crystal & space group & method & result \\
\hline
LaRhPN & P4/nmm & r2SCAN & energy above hull 0.0 meV/atom; cohesive energy 5.77 eV/atom; states at Fermi level 0.42 per eV per atom; unenhanced Sommerfeld coefficient 4.00 mJ/(mol K²); density 7.53 g/cm³ \\
monoclinic CuO$_6$OsYb$_2$ & C2/m & r2SCAN & energy above hull 81 meV/atom; cohesive energy 5.46 eV/atom; states at Fermi level 1.19 per eV per atom; unenhanced Sommerfeld coefficient 27.9 mJ/(mol K²); density 9.68 g/cm³; formation energy with spin-orbit coupling -2.172 eV/atom \\
monoclinic PdSe$_4$Te & C2/m & r2SCAN+rVV10 & energy above hull 57 meV/atom; cohesive energy 3.07 eV/atom; states at Fermi level 0.10 per eV per atom; unenhanced Sommerfeld coefficient 1.38 mJ/(mol K²); density 6.11 g/cm³; formation energy with spin-orbit coupling -0.111 eV/atom \\
monoclinic Ga$_3$Pd$_2$Zr$_2$ & C2/m & r2SCAN & energy above hull 59 meV/atom; cohesive energy 4.71 eV/atom; states at Fermi level 0.37 per eV per atom; unenhanced Sommerfeld coefficient 6.02 mJ/(mol K²); density 8.37 g/cm³ \\
Y4W2Ge3C3 & C2/c & r2SCAN & energy above hull 94 meV/atom; cohesive energy 6.13 eV/atom; states at Fermi level 0.37 per eV per atom; unenhanced Sommerfeld coefficient 10.4 mJ/(mol K²); density 7.90 g/cm³; formation energy with spin-orbit coupling -0.549 eV/atom \\
rhombohedral Ni$_7$V$_6$ & R$\bar{3}$m & r2SCAN & energy above hull 45 meV/atom; cohesive energy 4.83 eV/atom; states at Fermi level 0.96 per eV per atom; unenhanced Sommerfeld coefficient 29.5 mJ/(mol K²); density 7.76 g/cm³ \\
Ti8WSn2 & Immm & r2SCAN & energy above hull 86 meV/atom; cohesive energy 4.90 eV/atom; states at Fermi level 0.72 per eV per atom; unenhanced Sommerfeld coefficient 18.7 mJ/(mol K²); density 6.69 g/cm³; formation energy with spin-orbit coupling -0.170 eV/atom \\
rhombohedral Al$_2$Zn$_3$ & R$\bar{3}$m & r2SCAN & energy above hull 26 meV/atom; cohesive energy 2.29 eV/atom; states at Fermi level 0.29 per eV per atom; unenhanced Sommerfeld coefficient 3.40 mJ/(mol K²); density 5.52 g/cm³ \\
orthorhombic GaPdPt & Pnma & r2SCAN & energy above hull 0.0 meV/atom; cohesive energy 4.85 eV/atom; states at Fermi level 0.41 per eV per atom; unenhanced Sommerfeld coefficient 2.94 mJ/(mol K²); density 13.89 g/cm³; formation energy with spin-orbit coupling -0.618 eV/atom \\
Sr5Pu3O12 & P-62m & r2SCAN & energy above hull 1 meV/atom; cohesive energy 5.87 eV/atom; states at Fermi level 0.11 per eV per atom; unenhanced Sommerfeld coefficient 5.2 mJ/(mol K²); density 7.19 g/cm³; formation energy with spin-orbit coupling -3.274 eV/atom \\
tetragonal CeOPTc & P4/nmm & r2SCAN & energy above hull 0.0 meV/atom; cohesive energy 6.22 eV/atom; states at Fermi level 0.94 per eV per atom; unenhanced Sommerfeld coefficient 8.84 mJ/(mol K²); density 7.21 g/cm³ \\
tetragonal Ag$_2$Ca$_2$Sn & P4/mbm & r2SCAN & energy above hull 82 meV/atom; cohesive energy 3.04 eV/atom; states at Fermi level 0.38 per eV per atom; unenhanced Sommerfeld coefficient 4.45 mJ/(mol K²); density 5.53 g/cm³; formation energy with spin-orbit coupling -0.412 eV/atom \\
monoclinic MgS$_{12}$Ti$_6$ & C2/m & r2SCAN & energy above hull 1 meV/atom; cohesive energy 4.99 eV/atom; states at Fermi level 0.48 per eV per atom; unenhanced Sommerfeld coefficient 21.3 mJ/(mol K²); density 3.11 g/cm³ \\
rhombohedral Au$_4$CuMg$_2$Sn & R$\bar{3}$m & r2SCAN & energy above hull 68 meV/atom; cohesive energy 3.35 eV/atom; states at Fermi level 0.27 per eV per atom; unenhanced Sommerfeld coefficient 5.04 mJ/(mol K²); density 12.05 g/cm³; formation energy with spin-orbit coupling -0.314 eV/atom \\
LaNiO2 & P4/mmm & r2SCAN+U & energy above hull 230 meV/atom; states at Fermi level 0.11 per eV per atom; unenhanced Sommerfeld coefficient 1.00 mJ/(mol K²); density 7.19 g/cm³ \\
Mg2RuRhAs2 & Ibam & r2SCAN & energy above hull 83 meV/atom; cohesive energy 4.02 eV/atom; states at Fermi level 0.43 per eV per atom; unenhanced Sommerfeld coefficient 6.06 mJ/(mol K²); density 6.58 g/cm³ \\
cubic Cu$_3$O$_{12}$Pd$_4$Y & Im$\bar{3}$ & r2SCAN+U & energy above hull 51 meV/atom; states at Fermi level 0.24 per eV per atom; unenhanced Sommerfeld coefficient 11.6 mJ/(mol K²); density 7.09 g/cm³ \\
orthorhombic PdSn$_2$Sr & Cmcm & r2SCAN & energy above hull 9 meV/atom; cohesive energy 3.81 eV/atom; states at Fermi level 0.31 per eV per atom; unenhanced Sommerfeld coefficient 2.96 mJ/(mol K²); density 7.03 g/cm³; formation energy with spin-orbit coupling -0.705 eV/atom \\
monoclinic AuBa$_3$Ga & C2/m & r2SCAN & energy above hull 60 meV/atom; cohesive energy 2.95 eV/atom; states at Fermi level 0.87 per eV per atom; unenhanced Sommerfeld coefficient 10.30 mJ/(mol K²); density 5.28 g/cm³; formation energy with spin-orbit coupling -0.475 eV/atom \\
monoclinic Bi$_3$Se$_6$Te & P2$_1$/m & r2SCAN+rVV10 & energy above hull 69 meV/atom; cohesive energy 2.90 eV/atom; states at Fermi level 0.05 per eV per atom; unenhanced Sommerfeld coefficient 1.2 mJ/(mol K²); density 6.72 g/cm³; formation energy with spin-orbit coupling -0.187 eV/atom \\
orthorhombic Fe$_4$Ge$_4$Tm$_3$ & Immm & r2SCAN & energy above hull 26 meV/atom; states at Fermi level 0.55 per eV per atom; unenhanced Sommerfeld coefficient 14.3 mJ/(mol K²); density 9.01 g/cm³; net moment without 4f moments 0.00 μB per formula unit \\
tetragonal Ni$_4$Sn$_6$Y & I$\bar{4}$2m & r2SCAN & energy above hull 89 meV/atom; cohesive energy 4.09 eV/atom; states at Fermi level 0.46 per eV per atom; unenhanced Sommerfeld coefficient 12.0 mJ/(mol K²); density 8.06 g/cm³; formation energy with spin-orbit coupling -0.242 eV/atom \\
YZnGa2 & Cmcm & r2SCAN & energy above hull 97 meV/atom; cohesive energy 3.34 eV/atom; states at Fermi level 0.35 per eV per atom; unenhanced Sommerfeld coefficient 3.28 mJ/(mol K²); density 6.50 g/cm³ \\
orthorhombic B$_4$NbTa$_2$W & Amm2 & r2SCAN & energy above hull 0.0 meV/atom; cohesive energy 7.65 eV/atom; states at Fermi level 0.27 per eV per atom; unenhanced Sommerfeld coefficient 5.04 mJ/(mol K²); density 12.84 g/cm³; formation energy with spin-orbit coupling -0.759 eV/atom \\